EAM (force field) gives Ag5Pt4 (I4/mmm, No. 139) a volume of the conventional unit cell of 280.9 Å³, a number of atoms in the cell of 18 and a volume per atom of 15.60 Å³. PBE+D3(BJ) predicts that AlTaSe4 (P-6m2) has a unit-cell volume (12 atoms) of 250.4 Å³ and a volume per atom of 20.86 Å³. r2SCAN predicts that TiLi2N2 (P-3m1, No. 164) has a unit cell volume (5 atoms) of 44.15 Å³ and a volume per atom of 8.830 Å³. HSE06+D3 gives AlPSiS (P3m1) a unit-cell volume of 86.12 Å³ and a number of formula units Z of 1.